r2SCAN meta-GGA gives In₂S₃ [R3̄c] (at 600 K) a lattice thermal conductivity of 1.9 W/(m K), an isotopically pure lattice thermal conductivity of 1.9 W/(m K), a lattice thermal conductivity in 100 nm grains of 1.4 W/(m K), a lattice thermal diffusivity of 1.0 mm²/s, an isochoric heat capacity of 1.82 MJ/(m³ K) and a heat capacity weighted anharmonic linewidth percent of frequency of 6.4. r2SCAN meta-GGA predicts that Ag₂GaAl₃ [P2₁/m] has a states at the Fermi level per eV per atom of its element (Ag 4d) of 0.047, a states at the Fermi level per eV per atom of its element (Ga 4s) of 0.093, a states at the Fermi level per eV per atom of its element (Ga 4p) of 0.21 and a states at the Fermi level per eV per atom of its element (Al 3p) of 0.24. r2SCAN meta-GGA gives MgGa₂Al₆ [C2/m] an absorption of a small sphere in water (400 to 700 nm) of 2.8 μm²/μm³ and an absorption of a small sphere in water (700 to 1350 nm) of 0.97 μm²/μm³. r2SCAN meta-GGA gives EuMgPb [Pnma] an elastic constant (C44) of 34.0 GPa, an elastic constant (C55) of 27.0 GPa and an elastic constant (C66) of 34.5 GPa.